r²SCAN with independent particles and HSE06's gap, where absorption reaches 1 per μm run on cubic LiSr4B3N6 (space group Im-3m) (remark: by direct transitions alone, 1.31 eV above the indirect gap) finished: photon energy at which absorption reaches 1 per μm = 4.52 eV